At the r2SCAN+rVV10 level, Au1 La2 Sb1 (space group Cmcm) shows an interband ε2 (3 eV) of 9.5 and an interband ε2 (5 eV) of 8.2.